Task: estimate the r2SCAN+rVV10 result for ThTe2I2 (#12).
Answer: density 6.14 g/cm³, energy above competing phases -10 meV/atom and cohesive energy 4.02 eV/atom